formula  space group  theory  result
Pd4NbTi5  P4/mmm  r²SCAN  principal EFG component V_zz at the Nb site 7.92 ×10²¹ V/m²; Nb-site field-gradient asymmetry parameter 0.00; Nb NQCC (absolute value) 61.3 MHz; highest NQR transition frequency for Nb 10.2 MHz
TaRhIrAl  I-4m2  r²SCAN  principal EFG component V_zz at the Al site 0.90 ×10²¹ V/m²; Al-site field-gradient asymmetry parameter 0.00; Al NQCC (absolute value) 3.18 MHz; highest NQR transition frequency for Al 0.953 MHz
CuPd4Mo  Pmmm  r²SCAN  principal EFG component V_zz at the Mo site 4.33 ×10²¹ V/m²; Mo-site field-gradient asymmetry parameter 0.20; Mo NQCC (absolute value) 2.30 MHz; highest NQR transition frequency for Mo 0.685 MHz; principal EFG component V_zz at the Cu site 0.94 ×10²¹ V/m²; Cu-site field-gradient asymmetry parameter 0.78
CrCeF5  C2/c  r²SCAN+U  principal EFG component V_zz at the Cr site -5.06 ×10²¹ V/m²; Cr-site field-gradient asymmetry parameter 0.16; Cr NQCC (absolute value) 18.4 MHz; highest NQR transition frequency for Cr 9.22 MHz
CoSeO4·5H2O  P-1  r²SCAN+U+rVV10  principal EFG component V_zz at the Se site 1.34 ×10²¹ V/m²; Se-site field-gradient asymmetry parameter 0.41
AlOs3Si2  P4/mmm  r²SCAN  principal EFG component V_zz at the Al site 0.40 ×10²¹ V/m²; Al-site field-gradient asymmetry parameter 0.00; Al NQCC (absolute value) 1.43 MHz; highest NQR transition frequency for Al 0.428 MHz; Si-site field-gradient asymmetry parameter 0.00
Ru2MnTi  P4/mmm  r²SCAN  principal EFG component V_zz at the Ti site 0.04 ×10²¹ V/m²; principal EFG component V_zz at the Mn site -0.71 ×10²¹ V/m²; Mn-site field-gradient asymmetry parameter 0.07; Mn NQCC (absolute value) 5.67 MHz; highest NQR transition frequency for Mn 1.70 MHz; principal EFG component V_zz at the Ru site 1.32 ×10²¹ V/m²
AgZnS2O8  C2/m  r²SCAN  principal EFG component V_zz at the S site -0.30 ×10²¹ V/m²; S-site field-gradient asymmetry parameter 0.12; S NQCC (absolute value) 0.501 MHz; highest NQR transition frequency for S 0.251 MHz